DFT results

Formula; Space group; Theory; Result
Gd15Ti9O40; Pm; r2SCAN meta-GGA; "unit cell volume 877.4 Å³; number of atoms in the cell 64; volume per atom 13.71 Å³"
HfPt2Te6; R-3; rVV10; unit-cell volume (hexagonal axes, Z = 3) 790.3 Å³